| compound | symmetry | method | L* value | a* (CIELAB colour) | CIELAB yellow-blue coordinate b* | CIELAB chroma C* |
|---|---|---|---|---|---|---|
| TaNiCu | P-6m2 | r²SCAN | 81 | 0.00 | -1 | 1 |